Calculated properties

Crystal & Space group & System & Theory & Remark & Result \\
\hline
Ti2Pt2In & P42/mnm & - & DFT (r2SCAN) & - & stiffness coefficient c11 244 GPa; stiffness coefficient c12 138 GPa; stiffness coefficient c13 138 GPa; stiffness coefficient c33 232 GPa; stiffness coefficient c44 50.1 GPa; stiffness coefficient c66 74.3 GPa \\
YSc2Cu & #63 & - & DFT (r2SCAN) & - & electric field gradient V_zz at Cu -4.48 ×10²¹ V/m²; asymmetry parameter of the electric field gradient at Cu 0.04; Cu quadrupolar coupling constant C_Q (absolute value) 23.8 MHz; maximum copper nuclear quadrupole resonance (NQR) frequency 11.9 MHz \\
Tl2HSBr & #99 & - & PET-OMat-S (machine-learned potential) & - & volume 28.4 Å³ per atom \\
La2CuAgAs2O2 & #115 & - & DFT (r2SCAN) & - & electric field gradient V_zz at La 9.74 ×10²¹ V/m²; asymmetry parameter of the electric field gradient at La 0.01; La quadrupolar coupling constant C_Q (absolute value) 48.5 MHz; maximum lanthanum nuclear quadrupole resonance (NQR) frequency 10.4 MHz; electric field gradient V_zz at Cu 0.95 ×10²¹ V/m²; asymmetry parameter of the electric field gradient at Cu 0.00 \\
V3PdAu2 & C2/m & (100) surface & DFT (r2SCAN) & - & surface energy γ 1.43 J/m² \\
MoNi3Zn2 & #123 & - & DFT (r2SCAN) & - & volume 12.0 Å³ per atom \\
MgMn4Se2Te3 & #119 & antiferromagnetic order between adjacent (110) planes & hybrid DFT (HSE06) & - & maximum local spin moment 4.462 Bohr magnetons \\
ordered Hf0.5Zr0.5O2 & #7 & (V_O–V_Zr) defect complex, ordered alloy phase & hybrid DFT (HSE06) & the host may rearrange around v_O–v_Zr(0) & metastable (0/1−) defect level above the top of the valence band 1.66 eV; metastable (0/1−) defect level below the bottom of the conduction band 3.92 eV \\
YNi2Sn3 & #139 & - & DFT (r2SCAN) & - & average Bader charge of Y 1.72 e; average Bader charge of Ni -0.66 e; average Bader charge of Sn -0.13 e \\
Pb2SnSTe2 & I4/mmm & at 4.5 GPa & hybrid DFT (HSE06) & - & calculated min. direct gap 0.262 eV \\
Ca5IrAu2 & Pbam & - & DFT (r2SCAN) & - & average Bader charge of Ca 1.29 e; average Bader charge of Ir -2.66 e; average Bader charge of Au -1.90 e \\
NbAs(101) (I41md) grown on SrGa2Te4(110) (Cccm), fit 2 & - & - & r2SCAN+rVV10 & this method failed a lab check: work of separation & ideal work of separation (W_sep) 1.59 J/m² \\